Computed values

HT-TiPtGe (Pnma) was studied in DFT-HSE06, where its unit cell volume equals 185.1 Å³, its number of atoms in the cell equals 12 and its volume per atom equals 15.43 Å³.
Within DFT-PBEsol, ScTaGe₂Te₂ (P4mm) is found to have a unit cell volume (Z = 1) of 121.2 Å³ and a volume per atom of 20.21 Å³.
Within PET-OMat-S (machine-learned potential), CdPb₄Se₅ (I4/mmm) is found to have a unit cell volume (20 atoms) of 578.4 Å³.
Within DFT (LDA), antifluorite Mg₂Sn is found to have a unit cell volume of 295.3 Å³ and a number of atoms in the cell of 12.
Within DFT-PBEsol, BaPdBi₂ (Cmcm) is found to have a unit cell volume of 481.4 Å³ and a number of formula units Z of 4.
Within DFT-r2SCAN, SrCu₂O₂ (I4₁/amd) is found to have a unit cell volume (20 atoms) of 291.8 Å³.
Hf₂TiSe₄Te₂ (C2/m) was studied in HSE06+D3(BJ), where its unit cell volume (Z = 2) equals 437.6 Å³.
Within DFT-PBEsol, U₂Ir₂Tl (P4/mbm) is found to have a unit cell volume of 202.3 Å³ and a number of formula units Z of 2.
Within DFT (LDA), ordered Zr₀.₅Ti₀.₅C (P4/mmm) is found to have a unit cell volume (4 atoms) of 44.54 Å³ and a volume per atom of 11.14 Å³.
CoPuF₆ (R3̄) was studied in r2SCAN+U, where its unit cell volume (hexagonal axes) equals 366.7 Å³ and its number of atoms in the cell equals 24.
In2B2O4SeS (Cm) was studied in optB88-vdW, where its unit cell volume equals 358.4 Å³ and its number of atoms in the cell equals 20.
Sr₄Sn₂TeSe₅ (C2/m) was studied in DFT-HSE06, where its unit cell volume (24 atoms) equals 746.3 Å³.
B₃N₂P (P3m1) was studied in DFT-r2SCAN, where its unit cell volume (6 atoms) equals 46.43 Å³.
chalcopyrite CuGaS₂ was studied in HSEsol, where its unit cell volume equals 293.0 Å³, its number of formula units Z equals 4 and its volume per atom equals 18.31 Å³.
Sc₂HfP₂ (Immm) was studied in DFT-PBEsol, where its unit cell volume (Z = 2) equals 199.2 Å³.
Within DFT-r2SCAN, Ca₃Rh₄Ga₄ (I4̄3m) is found to have a unit cell volume (22 atoms) of 437.6 Å³.
Within DFT-r2SCAN, CaLa₃Ru (Pm3̄m) is found to have a unit cell volume (Z = 1) of 180.9 Å³.
AuAl (P21/m) was studied in r2SCAN+SOC, where its unit cell volume (Z = 4) equals 135.8 Å³.
Within DFT-PBEsol, CaPt(CN)₂ (C2/m) is found to have a unit cell volume of 403.2 Å³ and a number of formula units Z of 4.
Within r2SCAN+rVV10, Ta₂S (P4/mmm) is found to have a unit cell volume (12 atoms) of 203.8 Å³.
Within DFT-HSE06, Cd₂Sn₂BiAs₃ (C2) is found to have a unit cell volume (Z = 2) of 488.1 Å³.
Within DFT-r2SCAN, Pt (R3̄m) is found to have a unit cell volume (hexagonal axes, 9 atoms) of 138.3 Å³.
Within DFT-HSE06, Fe₉O₁₀ (P1̄) is found to have a unit cell volume (19 atoms) of 195.7 Å³.
ZrNbN₂ (P4/mmm) was studied in DFT-PBEsol, where its unit cell volume equals 44.46 Å³, its number of formula units Z equals 1 and its volume per atom equals 11.11 Å³.
Rb₂Zn₃GeP₄ (C222) was studied in DFT-r2SCAN, where its unit cell volume (Z = 2) equals 459.8 Å³.
Within HISS, ordered Cd₀.₅Hg₀.₅S (R3m) is found to have a unit cell volume (hexagonal axes, 24 atoms) of 605.5 Å³.
Within MS2, TlAgS (P4/nmm) is found to have a unit cell volume of 138.3 Å³ and a number of formula units Z of 2.
GaAlAs₂ (P3̄m1) was studied in DFT-r2SCAN, where its unit cell volume equals 74.72 Å³, its number of formula units Z equals 1 and its volume per atom equals 18.68 Å³.
AgTaO3 (C2/m) was studied in DFT-PBEsol, where its unit cell volume equals 260.3 Å³ and its number of formula units Z equals 4.
CaPtGe (Imm2) was studied in r2SCAN+SOC, where its unit cell volume (12 atoms) equals 236.7 Å³.
Within MACE-MPA-0 (machine-learned potential), Pt₂Pd₇ (P3̄1m) is found to have a unit cell volume (9 atoms) of 139.1 Å³.
Within r2SCAN+rVV10, Au₄NBr (P4̄3m) is found to have a unit cell volume of 134.6 Å³, a number of formula units Z of 1 and a volume per atom of 22.43 Å³.